Calculations on MnCoAl$_{5}$ (P4/mmm, tetragonal) with r2SCAN meta-GGA yield a formation energy relative to the convex hull of 47 meV atom⁻¹, an E$_{coh}$ per atom of 3.98 eV atom⁻¹, an electronic DOS g(E$_{F}$) of 0.28 per eV per atom, an unrenormalized Sommerfeld coefficient γ$_{0}$ of 4.69 mJ/(mol K²) and a density of 4.01 g/cc.

With r²SCAN+U+rVV10, we obtain for Co(NH3)2Cl2 (C2/m) an isochoric heat capacity C$_{V}$ at T = 50 K of 38 J/(mol K), an isochoric heat capacity C$_{V}$ at T = 100 K of 86 J/(mol K), an isochoric heat capacity C$_{V}$ at T = 200 K of 129 J/(mol K), an isochoric heat capacity C$_{V}$ at T = 298 K of 150 J/(mol K), an isochoric heat capacity C$_{V}$ at T = 600 K of 186 J/(mol K) and an isochoric heat capacity C$_{V}$ at T = 1000 K of 214 J/(mol K).

Calculations on V$_{2}$Te (P4/nmm, tetragonal) with PBEsol+DMFT yield a Sommerfeld constant of 9.573 mJ/(mol K²).

Calculations on Sc3Pt3Al2 (P63/mcm) with r2SCAN meta-GGA yield a formation energy relative to the convex hull of 83 meV atom⁻¹, an E$_{coh}$ per atom of 5.71 eV atom⁻¹, an electronic DOS g(E$_{F}$) of 0.62 per eV per atom, an unrenormalized Sommerfeld coefficient γ$_{0}$ of 11.60 mJ/(mol K²), a density of 9.01 g/cc and a formation energy per atom including spin-orbit coupling of -1.159 eV atom⁻¹.

With r²SCAN+rVV10, we obtain for Y$_{6}$CuTe$_{2}$ (P$\bar{6}$2m, hexagonal) a formation energy relative to the convex hull of 21 meV atom⁻¹, an E$_{coh}$ per atom of 4.66 eV atom⁻¹, an electronic DOS g(E$_{F}$) of 0.78 per eV per atom, an unrenormalized Sommerfeld coefficient γ$_{0}$ of 16.56 mJ/(mol K²), a density of 5.86 g/cc and a formation energy per atom including spin-orbit coupling of -0.749 eV atom⁻¹.

With r2SCAN meta-GGA, we obtain for AlSiP (R3m) a lowest q = 0 optical phonon frequency ν$_{opt}$ (minus sign if imaginary) of 98.83 1/cm, a directionally averaged linear coefficient of thermal expansion (CTE) at 300 K of 3.406 ppm/K, a mean Gruneisen parameter ⟨γ⟩ (300 K) of 0.566, a C$_{p}$ at 300 K of 60.93 J/(mol K) and a S_298.15 of 58.50 J/(mol K).

Calculations on Y$_{2}$Ta$_{4}$In$_{3}$C$_{3}$ (C2/c, monoclinic) with r2SCAN meta-GGA yield a formation energy relative to the convex hull of 92 meV atom⁻¹, an E$_{coh}$ per atom of 6.43 eV atom⁻¹, an electronic DOS g(E$_{F}$) of 0.39 per eV per atom, an unrenormalized Sommerfeld coefficient γ$_{0}$ of 11.2 mJ/(mol K²), a density of 10.25 g/cc and a formation energy per atom including spin-orbit coupling of -0.590 eV atom⁻¹.

Calculations on Pd$_{5}$PtAg$_{4}$ (P4/mmm, tetragonal) with r2SCAN meta-GGA yield a formation energy relative to the convex hull of 22 meV atom⁻¹, an E$_{coh}$ per atom of 3.82 eV atom⁻¹, an electronic DOS g(E$_{F}$) of 0.57 per eV per atom, an unrenormalized Sommerfeld coefficient γ$_{0}$ of 13.4 mJ/(mol K²), a density of 12.17 g/cc and a formation energy per atom including spin-orbit coupling of -0.053 eV atom⁻¹.

With PBEsol+DMFT, we obtain for Sc$_{3}$VC$_{2}$P$_{2}$ (P$\bar{3}$m1, trigonal) a Sommerfeld constant of 10.720 mJ/(mol K²).

Calculations on AgAl$_{3}$ (Pmmm, orthorhombic) with r2SCAN meta-GGA yield a lowest q = 0 optical phonon frequency ν$_{opt}$ (minus sign if imaginary) of 98.68 1/cm, a directionally averaged linear coefficient of thermal expansion (CTE) at 300 K of 18.85 ppm/K, a C$_{p}$ at 300 K of 96.96 J/(mol K) and a S_298.15 of 127.60 J/(mol K).

With r2SCAN meta-GGA, we obtain for Pt$_{4}$Au$_{2}$Si$_{7}$ (C2/m, monoclinic) a formation energy relative to the convex hull of 30 meV atom⁻¹, an E$_{coh}$ per atom of 5.19 eV atom⁻¹, an electronic DOS g(E$_{F}$) of 0.16 per eV per atom, an unrenormalized Sommerfeld coefficient γ$_{0}$ of 4.9 mJ/(mol K²), a density of 10.61 g/cc and a formation energy per atom including spin-orbit coupling of -0.396 eV atom⁻¹.

Calculations on ScMnGa$_{2}$ (Cmcm, orthorhombic) with r2SCAN meta-GGA yield a formation energy relative to the convex hull of 3 meV atom⁻¹, an E$_{coh}$ per atom of 3.72 eV atom⁻¹, an electronic DOS g(E$_{F}$) of 0.50 per eV per atom, an unrenormalized Sommerfeld coefficient γ$_{0}$ of 4.76 mJ/(mol K²) and a density of 5.88 g/cc.

Calculations on Pd$_{4}$Ag$_{3}$ (I4/mmm, tetragonal) with PBEsol+DMFT yield a Sommerfeld constant of 8.281 mJ/(mol K²).

With PBEsol+DMFT, we obtain for Hf$_{4}$RhAg (P4/mmm, tetragonal) a Sommerfeld constant of 8.382 mJ/(mol K²).

With r2SCAN meta-GGA, we obtain for Ra$_{2}$YReO$_{6}$ (Fm$\bar{3}$m, cubic) a formation energy relative to the convex hull of 0.0 meV atom⁻¹, an E$_{coh}$ per atom of 6.02 eV atom⁻¹, an electronic DOS g(E$_{F}$) of 0.43 per eV per atom, an unrenormalized Sommerfeld coefficient γ$_{0}$ of 10.2 mJ/(mol K²), a density of 9.00 g/cc and a formation energy per atom including spin-orbit coupling of -2.849 eV atom⁻¹.

With r²SCAN, harmonic, at constant volume, we obtain for alpha-AlF3 (R-3c) a C$_{v}$ (r2SCAN, harmonic, T = 298 K) of 73.6 J/(mol K). In the lab, it shows a heat capacity of 75.1 J/(mol K) (298 K).

With r2SCAN meta-GGA, we obtain for Sr$_{2}$Rh$_{4}$InGa$_{3}$ (P$\bar{4}$m2, tetragonal) a formation energy relative to the convex hull of 40 meV atom⁻¹, an E$_{coh}$ per atom of 4.30 eV atom⁻¹, an electronic DOS g(E$_{F}$) of 0.41 per eV per atom, an unrenormalized Sommerfeld coefficient γ$_{0}$ of 9.7 mJ/(mol K²) and a density of 7.65 g/cc.

Calculations on CrFe$_{3}$Rh$_{6}$ (P2$_{1}$/m, monoclinic) with r2SCAN meta-GGA yield a formation energy relative to the convex hull of 93 meV atom⁻¹, an E$_{coh}$ per atom of 5.12 eV atom⁻¹, an electronic DOS g(E$_{F}$) of 0.75 per eV per atom, an unrenormalized Sommerfeld coefficient γ$_{0}$ of 17.7 mJ/(mol K²) and a density of 10.33 g/cc.

Calculations on BaIrCu$_{2}$ (R$\bar{3}$m, rhombohedral) with r2SCAN meta-GGA yield a formation energy relative to the convex hull of 75 meV atom⁻¹, an E$_{coh}$ per atom of 4.32 eV atom⁻¹, an electronic DOS g(E$_{F}$) of 0.48 per eV per atom, an unrenormalized Sommerfeld coefficient γ$_{0}$ of 4.52 mJ/(mol K²), a density of 8.79 g/cc and a formation energy per atom including spin-orbit coupling of -0.083 eV atom⁻¹.

With r2SCAN meta-GGA, we obtain for Mn$_{3}$NiAs$_{4}$ (P2/m, monoclinic) a formation energy relative to the convex hull of 53 meV atom⁻¹, an E$_{coh}$ per atom of 3.59 eV atom⁻¹, an electronic DOS g(E$_{F}$) of 0.59 per eV per atom, an unrenormalized Sommerfeld coefficient γ$_{0}$ of 11.12 mJ/(mol K²) and a density of 6.71 g/cc.

Calculations on ScHf$_{3}$Ni$_{12}$ (P4/mmm, tetragonal) with r2SCAN meta-GGA yield a formation energy relative to the convex hull of 16 meV atom⁻¹, an E$_{coh}$ per atom of 5.39 eV atom⁻¹, an electronic DOS g(E$_{F}$) of 0.23 per eV per atom, an unrenormalized Sommerfeld coefficient γ$_{0}$ of 8.5 mJ/(mol K²), a density of 10.65 g/cc and a formation energy per atom including spin-orbit coupling of -0.465 eV atom⁻¹.

Calculations on Ba$_{2}$Pd$_{6}$InGe (C2/m, monoclinic) with r2SCAN meta-GGA yield a formation energy relative to the convex hull of 43 meV atom⁻¹, an E$_{coh}$ per atom of 4.12 eV atom⁻¹, an electronic DOS g(E$_{F}$) of 0.36 per eV per atom, an unrenormalized Sommerfeld coefficient γ$_{0}$ of 8.4 mJ/(mol K²) and a density of 7.97 g/cc.

With r2SCAN meta-GGA, we obtain for Y$_{4}$AuInO (Cmcm, orthorhombic) a formation energy relative to the convex hull of 83 meV atom⁻¹, an E$_{coh}$ per atom of 4.94 eV atom⁻¹, an electronic DOS g(E$_{F}$) of 0.29 per eV per atom, an unrenormalized Sommerfeld coefficient γ$_{0}$ of 4.83 mJ/(mol K²), a density of 6.77 g/cc and a formation energy per atom including spin-orbit coupling of -1.365 eV atom⁻¹.

Calculations on MnP$_{2}$O$_{7}$ (P$\bar{1}$, triclinic) with r²SCAN+U yield an isochoric heat capacity C$_{V}$ at T = 50 K of 15 J/(mol K), an isochoric heat capacity C$_{V}$ at T = 100 K of 49 J/(mol K), an isochoric heat capacity C$_{V}$ at T = 200 K of 111 J/(mol K), an isochoric heat capacity C$_{V}$ at T = 298 K of 152 J/(mol K), an isochoric heat capacity C$_{V}$ at T = 600 K of 211 J/(mol K) and an isochoric heat capacity C$_{V}$ at T = 1000 K of 234 J/(mol K).

With r2SCAN meta-GGA, we obtain for Y2Rh3Al (R-3m) a formation energy relative to the convex hull of 24 meV atom⁻¹, an E$_{coh}$ per atom of 5.64 eV atom⁻¹, an electronic DOS g(E$_{F}$) of 0.42 per eV per atom, an unrenormalized Sommerfeld coefficient γ$_{0}$ of 5.88 mJ/(mol K²) and a density of 8.00 g/cc.

With r2SCAN meta-GGA, we obtain for Sr$_{3}$In$_{7}$Ga$_{2}$ (Cmmm, orthorhombic) a formation energy relative to the convex hull of 80 meV atom⁻¹, an E$_{coh}$ per atom of 2.74 eV atom⁻¹, an electronic DOS g(E$_{F}$) of 0.42 per eV per atom, an unrenormalized Sommerfeld coefficient γ$_{0}$ of 11.9 mJ/(mol K²) and a density of 5.99 g/cc.

Calculations on MgPd$_{6}$Ga (P4/mmm, tetragonal) with PBEsol+DMFT yield a Sommerfeld constant of 15.464 mJ/(mol K²).

Calculations on HgBi$_{2}$ (P$\bar{3}$m1, trigonal) with r²SCAN+rVV10 yield a phonon entropy at 50 K of 51.6 J/(mol K), a phonon entropy at 100 K of 96.3 J/(mol K), a phonon entropy at 200 K of 146.1 J/(mol K), a phonon entropy at 298 K of 175.5 J/(mol K), a phonon entropy at 600 K of 227.7 J/(mol K) and a phonon entropy at 1000 K of 265.8 J/(mol K).

Calculations on CaY$_{4}$Se$_{5}$ (R$\bar{3}$m, rhombohedral) with r2SCAN meta-GGA yield a formation energy relative to the convex hull of 1 meV atom⁻¹, an E$_{coh}$ per atom of 5.19 eV atom⁻¹, an electronic DOS g(E$_{F}$) of 0.37 per eV per atom, an unrenormalized Sommerfeld coefficient γ$_{0}$ of 8.6 mJ/(mol K²) and a density of 5.41 g/cc.

With r2SCAN meta-GGA, we obtain for AuAl with 1 of 12 Au atoms replaced by Pt and 4 of 12 Al atoms by Pb (remark: it fails the test of stability) a relative volume change upon formation from the pure elements of 3.58 %, a formation enthalpy ΔH$_{f}$ of -0.313 eV/atom and an energy with respect to the most stable combination of other phases of 0.055 eV/atom.

Calculations on CaMgNi$_{2}$Ge$_{2}$ (P$\bar{3}$m1, trigonal) with r2SCAN meta-GGA yield a formation energy relative to the convex hull of 19 meV atom⁻¹, an E$_{coh}$ per atom of 3.98 eV atom⁻¹, an electronic DOS g(E$_{F}$) of 0.45 per eV per atom, an unrenormalized Sommerfeld coefficient γ$_{0}$ of 6.36 mJ/(mol K²) and a density of 5.32 g/cc.

Calculations on La$_{3}$PSe$_{2}$ (C2/c, monoclinic) with r²SCAN+rVV10 yield a formation energy relative to the convex hull of 6 meV atom⁻¹, an E$_{coh}$ per atom of 5.79 eV atom⁻¹, an electronic DOS g(E$_{F}$) of 0.41 per eV per atom, an unrenormalized Sommerfeld coefficient γ$_{0}$ of 5.88 mJ/(mol K²) and a density of 6.00 g/cc.